## NiPt5Sb (P4/mmm, no. 123)
PET-OMat-S (machine-learned potential) results
K_0: 185 GPa

## F2O6P2Zr (P-3m1, no. 164)
r2SCAN+rVV10 results
K_0: 38 GPa

## CuGeO3 (C2/m, no. 12)
r2SCAN+U+rVV10 results
K_0: 90 GPa
experiment: CuGeO3 (Pmma): bulk modulus = 40 GPa

## HgPb2SeSnTe3 (Pm, no. 6)
PET-MAD-S 1.6 (machine-learned potential) results
K_0: 23 GPa

## BeSe2TeZn2 (Cm, no. 8)
hybrid DFT (HSE06) results
K_0: 61 GPa

## BaSrHfNbO6 (F-43m)
DFT (r2SCAN) results
K_0: 179 GPa

## BPd (I41/amd, no. 141)
MACE-MPA-0 (machine-learned potential) results
remark: doubtful: the cell is unstable against strain in DFT
K_0: 212 GPa

## PdRhSnTi (I-4m2, no. 119)
DFT (r2SCAN) results
K_0: 178 GPa

## CuGaSr (P213, no. 198)
DFT (r2SCAN) results
K_0: 52 GPa

## AlNiYb (P-62m, no. 189)
DFT (r2SCAN) results
K_0: 88 GPa

## Gd3O6Y (R-3, no. 148)
DFT (r2SCAN) results
K_0: 142 GPa

## LiSr2TcH6 (P-3m1)
DFT (r2SCAN) results
K_0: 38 GPa

## CaZnSi2N4 (I-4)
DFT (PBEsol) results
K_0: 162 GPa

## AlAs3BIn (Cm, no. 8)
PET-MAD-S 1.6 (machine-learned potential) results
K_0: 76 GPa

## Al5P3Sb2 (R3m)
DFT (PBEsol) results
K_0: 69 GPa

## SrPd2Zn3 (P6/mmm)
DFT (r2SCAN) results
K_0: 89 GPa